DFT results

WCd<sub>2</sub>BaO<sub>6</sub> (space group R3) | PBE0 | volume of the unit cell (hexagonal axes) 415.2 Å³ | number of formula units Z 3
YbNaP<sub>2</sub>S<sub>6</sub> (space group P-1) | r2SCAN meta-GGA | cell volume 452.0 Å³ | number of atoms in the cell 20
Pt<sub>2</sub>WS<sub>2</sub>Se<sub>4</sub> (space group P3m1) | vdW-DF-cx | cell volume 180.5 Å³ | number of atoms in the cell 9 | volume per atom 20.05 Å³
Ag<sub>3</sub>Pd<sub>2</sub>Sr (space group P6/mmm) | r2SCAN meta-GGA | unit cell volume 121.4 Å³ | number of formula units Z 1
TiZr<sub>2</sub>HfO<sub>8</sub> (space group I-4) | WC | volume of the conventional unit cell 261.9 Å³ | number of formula units Z 2 | volume per atom 10.91 Å³
Al<sub>4</sub>N<sub>3</sub>P (space group Cm) | r2SCAN meta-GGA | conventional cell volume 201.0 Å³ | number of formula units Z 2 | volume per atom 12.56 Å³
ZnMgSiO<sub>4</sub> (space group Imma) | DFT (PBEsol) | unit-cell volume (Z = 4) 269.0 Å³
Ni<sub>3</sub>Cu<sub>3</sub>Sc<sub>5</sub>Mg (space group Imm2) | PET-OMat-S (machine-learned potential) | cell volume V (Z = 2) 389.5 Å³
MgCd3S2Se2 (space group R3m) | SCAN+rVV10 | unit cell volume (hexagonal axes, 24 atoms) 623.8 Å³
In2GaAlO6 (space group R3) | SevenNet-0 (machine-learned potential) | conventional cell volume (hexagonal axes, 30 atoms) 331.9 Å³
GeSiO4 (space group P-421m) | DFT-LDA | conventional cell volume 100.2 Å³ | number of formula units Z 2
CuNb<sub>2</sub>Si<sub>2</sub> (space group Immm) | r2SCAN meta-GGA | volume of the unit cell (Z = 2) 145.0 Å³
GaAuZr (space group P6<sub>3</sub>/mmc) | mBEEF | conventional cell volume 107.8 Å³ | number of formula units Z 2
LaAuZnBi2 (space group P3m1) | DFT (PBEsol) | cell volume (Z = 1) 144.1 Å³
Sr<sub>2</sub>SCl<sub>2</sub> (space group C2/m) | rVV10 | volume of the unit cell (Z = 2) 296.5 Å³
YSb2Te (space group Cmcm) | r2SCAN meta-GGA | volume of the unit cell 480.3 Å³ | number of formula units Z 4